DFT results

Q: What does r²SCAN give for a neutral vacancy on the Al sublattice in LuMn$_{4}$Al$_{8}$ (I4/mmm, tetragonal) (site 8i at 0.34 0 0, Al-rich)?
A: The net moment change is 0.0 Bohr magnetons.

Task: estimate the r²SCAN+U result for a neutral oxygen vacancy defect (Vac_O) in monoclinic LaCrO₄ (#14) (Wyckoff 4e, x = 0.34, y = 0.61, z = 0.01, oxygen-rich growth conditions).
Answer: net moment change 2 Bohr magnetons

Q: What does r²SCAN give for a neutral vacancy on the Ge sublattice in Sr$_{2}$ZnGe$_{2}$O$_{7}$ melilite (Ge-rich)?
A: The net moment change is 0.0 Bohr magnetons.